Calculated properties

Crystal	Symmetry	Theory	Result
monoclinic TiCe2Na3Se6	C2/m, No. 12	r2SCAN+rVV10	effective electron mass at 4° to the [10−1] direction 1.3 m_e; effective electron mass at 4° to the [101] direction 1.9 m_e; electron mass parallel to the b-axis 2.2 m_e
triclinic Li2Ba2Pb7P12O40	P-1, No. 2	r²SCAN	effective mass of electrons at an angle of 19° to the crystallographic a axis 1.5 m_e; effective electron mass at 19° to the [1−10] direction 4.1 m_e; effective mass of electrons at an angle of 3° to the normal of the ab plane 8.7 m_e
orthorhombic SnK4Te2Se2	Pnma, No. 62	r2SCAN+rVV10	m_e* along a 0.51 m_e; m_e* along c 0.52 m_e; electron mass parallel to the b-axis 0.52 m_e
monoclinic C15H16Cl4S2Sn	C2/c, No. 15	r2SCAN+rVV10	effective electron mass at 30° to the [101] direction 0.69 m_e; effective electron mass at 13° to the [10−1] direction 1.3 m_e; electron mass parallel to the b-axis 5.0 m_e
orthorhombic Co2ZnNaF8	Cmmm, No. 65	r2SCAN+U	m_e* along c 15 m_e; m_e* along a 16 m_e
orthorhombic CrCs2Br2Cl2	Cmce, No. 64	r2SCAN+U+rVV10	m_e* along c 2.2 m_e; electron mass parallel to the b-axis 3.1 m_e; m_e* along a 5.6 m_e
tetragonal Ba4P2Se	I41/amd, No. 141	r2SCAN+rVV10	in-plane (ab) electron effective mass 0.39 m_e; m_e* along c 0.52 m_e
GeVI4	C2/m	r2SCAN+U+rVV10	electron mass parallel to the b-axis 0.26 m_e; m_e* (11° from [001]) 0.49 m_e; effective electron mass at 11° to the a* axis 2.1 m_e
orthorhombic Au2NaRbSe2	Amm2, No. 38	r2SCAN+rVV10	m_e* along a 0.22 m_e; electron mass parallel to the b-axis 0.62 m_e; m_e* along c 0.75 m_e
triclinic Mn3F10	P-1, No. 2	r2SCAN+U	m_e* (19° from [001]) 2.5 m_e; m_e* along a 8.5 m_e
monoclinic V2PaTl3S6	C2/m, No. 12	r²SCAN	effective electron mass at 20° to the [10−1] direction 0.63 m_e; effective electron mass at 8° to the [101] direction 0.71 m_e; electron mass parallel to the b-axis 1.2 m_e
tetragonal Mn2La2O3Se2	I4/mmm, No. 139	r²SCAN	in-plane (ab) electron effective mass 0.84 m_e; m_e* along c 4.1 m_e